formula, method, interface energy [J m-2]
Nb3Te contact to 3C-SiC(110), r2SCAN, 1.69